We ran PBE on IrCuAl [P3m1] and found that its unit cell volume is 41.68 Å³, its number of formula units Z is 1 and its volume per atom is 13.89 Å³.
We ran PBEsol on NbNi₂ [Fd-3m] and found that its cell volume (24 atoms) is 300.2 Å³.
When NaZnSnAs [P2₁2₁2₁] is calculated with r2SCAN, the cell volume (Z = 4) is 374.1 Å³.
When PdAg₈ [I4/mmm] is calculated with r2SCAN+rVV10, the unit cell volume (Z = 2) is 299.2 Å³ and the volume per atom is 16.62 Å³.
When B2Al5As4Sb3 [R3m] is calculated with r2SCAN, the unit-cell volume (hexagonal axes, Z = 3) is 956.6 Å³.
We ran PBEsol on LiSi2N3 [Cmc21] and found that its cell volume V (24 atoms) is 233.0 Å³.
When double perovskite Ba₂ErTaO₆ is calculated with PBEsol, the unit cell volume (40 atoms) is 590.1 Å³.
We ran B3LYP on type-I clathrate Ba₄Au₃Ge₂₀ and found that its unit cell volume (Z = 2) is 1355 Å³ and its volume per atom is 25.09 Å³.
When rock-salt CaS [Fm-3m] is calculated with rev-vdW-DF2, the unit-cell volume (Z = 4) is 183.5 Å³.
When Mo₂Cu₃Ni₃ [P-6m2] is calculated with r2SCAN, the unit cell volume (Z = 1) is 97.13 Å³ and the volume per atom is 12.14 Å³.
We ran r2SCAN on Ho₂NiSi [P2₁/m] and found that its unit-cell volume is 166.5 Å³ and its number of atoms in the cell is 8.
When MgSnO₂ [I4mm] is calculated with LDA, the cell volume V is 132.2 Å³, the number of formula units Z is 2 and the volume per atom is 16.53 Å³.
We ran PET-OMAD-S+D3(BJ) (machine-learned potential) on ScZn₃GaSe₆ [R3m] and found that its unit cell volume (hexagonal axes, Z = 3) is 734.6 Å³ and its volume per atom is 22.26 Å³.
We ran r2SCAN on RbClF4 [I4/mcm] and found that its unit cell volume (Z = 4) is 448.8 Å³.
When VMo₄Ir₅ [P4/mmm] is calculated with r2SCAN, the volume of the unit cell is 145.3 Å³ and the number of formula units Z is 1.
When Ag₂CdGeTe₄ [I-42m] is calculated with LDA, the conventional cell volume (16 atoms) is 483.9 Å³.
We ran PET-MAD-S 1.6 (machine-learned potential) on Cd4SSe2Te [R3m] and found that its unit-cell volume (hexagonal axes, 24 atoms) is 705.7 Å³.
We ran PBE on CaCo₂Sb₂ [P4/nmm] and found that its cell volume (10 atoms) is 196.5 Å³.
We ran r2SCAN+rVV10 on NiMnS₂ [P-3m1] and found that its unit-cell volume is 60.76 Å³ and its number of formula units Z is 1.
We ran optB88-vdW on Y₂CF [R-3m] and found that its volume of the unit cell (hexagonal axes, Z = 3) is 194.5 Å³ and its volume per atom is 16.21 Å³.
When In5BN5Sb [Cm] is calculated with r2SCAN (remark: doubtful: the cells may differ in a second way, such as a distortion that only some of them made, so their differences needn't come from the stated change), the unit cell volume (24 atoms) is 386.2 Å³.
We ran r2SCAN+rVV10 on Sn₃Te₄ [R-3m] and found that its cell volume V (hexagonal axes) is 667.4 Å³, its number of formula units Z is 3 and its volume per atom is 31.78 Å³.
When HgTe [P3₂21] is calculated with HSE06, the conventional cell volume is 199.9 Å³ and the number of formula units Z is 3.
We ran PET-OMat-S (machine-learned potential) on Pb₄S₂SeTe [Cmmm] and found that its unit cell volume is 480.2 Å³ and its number of atoms in the cell is 16.